Computed values

orthorhombic In₄Ir₂Sc₅ [Pbam] by r2SCAN meta-GGA → maximum ρλ over the transport axes 33.9 ×10⁻¹⁶ Ω m²
Ba3Cu2Al9 [Immm] by r2SCAN meta-GGA → maximum ρλ over the transport axes 46.3 ×10⁻¹⁶ Ω m²
monoclinic Au₄Cu₃Ni₂ [C2/m] by r2SCAN meta-GGA → maximum ρλ over the transport axes 9.70 ×10⁻¹⁶ Ω m²
orthorhombic Cu₅Ga₃ [Cmcm] by r2SCAN meta-GGA → maximum ρλ over the transport axes 15.4 ×10⁻¹⁶ Ω m²
BaLaCu2Ge2 [P-3m1] by r2SCAN meta-GGA → maximum ρλ over the transport axes 173 ×10⁻¹⁶ Ω m²
tetragonal Al₆Ga₂Sr [P4/mmm] by r2SCAN meta-GGA → maximum ρλ over the transport axes 29.3 ×10⁻¹⁶ Ω m²
monoclinic Se₅TeY₆ [C2/m] by r2SCAN+rVV10 → maximum ρλ over the transport axes 31.1 ×10⁻¹⁶ Ω m²
La2Ni4Ge3Si [P-4m2] by r2SCAN meta-GGA → maximum ρλ over the transport axes 24.8 ×10⁻¹⁶ Ω m²